First-principles data

Li_i in LiTiF5 (C2/c) was studied in r²SCAN with HSE06 band edges (remark: further charges may be stable; Its formation energy is below zero at every Fermi level, so either the crystal takes up this defect in bulk, or a competing phase that would limit it isn't listed), where its E(0/+) - E_VBM equals 4.42 eV and its E_CBM - E(0/+) equals 1.96 eV.
VMnP (Pnma) was studied in DFT-r2SCAN, where its DOS at the Fermi level equals 0.60 per eV per atom.
La6RuZn5 (Immm) was studied in DFT-r2SCAN, where its real part of the dielectric function at 633 nm equals -2.5 and its imaginary permittivity ε″ at 633 nm equals 24.
MnIn2SnO6 (R-3) was studied in r²SCAN+U, where its me* (DOS) equals 0.27 m0, its effective density of states for electrons at T = 300 K equals 3.6e+18 per cm³, its energy separation to the next conduction band of the same spin equals 1.59 eV, its mh* equals 12 m0, its density-of-states mass md* for holes equals 14 m0 and its VB effective density of states at 300 K equals 1.3e+21 per cm³.
Within DFT-r2SCAN, the Mössbauer signal from 193Ir nuclei in ScIr2Al2 (P4/mbm) is found to have an Ir Mössbauer shift δ (w.r.t. Ir metal) of 0.41 mm/s.
Within r²SCAN with HSE06 band edges, V_O in tetragonal YOF (in the growth that favours it most) (remark: further charges may be stable) is found to have an E_f(q = +2, EF = E_VBM) of -8.10 eV, an E_f(q = +1, EF = E_VBM) of -3.99 eV, an E_f(q = 0, EF = E_VBM) of 0.62 eV, an E_f(q = -1, EF = E_VBM) of 6.56 eV and an E_f(q = -2, EF = E_VBM) of 12.70 eV.
Cu6AuIn (P-6m2) was studied in DFT-r2SCAN, where its bulk modulus equals 143 GPa.
Cs2Au2SnS4 (Fddd) was studied in DFT-HSE06, where its calculated E_gap equals 2.99 eV.